Simulation summary

Q: What does VASP (PBEsol with hybrid band edges) give for Na-doped SnSe (10^18.92 cm⁻³) grown at 350 °C with an anion share of 1 (remark: in holes, at the solubility limit)?
A: The log10 doping limit (cm⁻³) is 19.62.

Task: estimate the DFT code (r²SCAN) result for a diamond (C) crystal grown at a temperature of 975 °C with 10^19 boron atoms per cubic centimeter (remark: in holes, at the solubility limit).
Answer: log10 doping limit (cm⁻³) 17.76